DFT (r2SCAN) predicts that a self-trapped electron in TbErAg2Se4 (Cmm2) (remark: no self-trapped carrier was found) has a trapping energy E_trap of 0.00 eV. HSE06+SOC gives holes in HfCoAs (No. 62) a thermoelectric power at 600 K and a carrier density of 1e+18 cm⁻³ of -47 μV/K, a thermoelectric power at 600 K and a carrier density of 1e+19 cm⁻³ of -45 μV/K, a thermoelectric power at 600 K and a carrier density of 1e+20 cm⁻³ of -29 μV/K and a thermoelectric power at 600 K and a carrier density of 1e+21 cm⁻³ of 78 μV/K. r2SCAN+rVV10 predicts that PaS3 (P21/m) has a C44 of 27.6 GPa, a C55 of 31.1 GPa, a C66 of 21.8 GPa, a C15 of 14.7 GPa, a C25 of 12.0 GPa and a C35 of 32.5 GPa. hybrid DFT (HSE06) gives W3Al (No. 123) (remark: doubtful: it includes the strain energy of another functional's geometry) a formation enthalpy of 0.15 eV per atom. DFT (r2SCAN) gives Ti5In (Cmmm) a ρ × λ (worst axis) of 39.8 ×10⁻¹⁶ Ω m². r2SCAN+rVV10 gives ordered Ba0.5Sr0.5S (No. 166) (at 300 K) a frequency at 50% cumulative lattice thermal conductivity for 100 nm grains of 70 1/cm and a frequency at 90% cumulative lattice thermal conductivity for 100 nm grains of 138 1/cm. r2SCAN+rVV10 with HSE06 band edges predicts that the point defect Cr_Ti in Ba3TiS5 (No. 140) has a free-to-bound emission linewidth at 300 K (hole capture in charge state -1) of 0.41 eV. r2SCAN+rVV10 gives Ba2Ni2Si (R-3m) an imaginary part of the interband dielectric function at 0.5 eV of 49, an imaginary part of the interband dielectric function at 0.75 eV of 22, an imaginary part of the interband dielectric function at 1 eV of 14, an imaginary part of the interband dielectric function at 1.25 eV of 14, an imaginary part of the interband dielectric function at 1.5 eV of 14 and an imaginary part of the interband dielectric function at 2 eV of 12.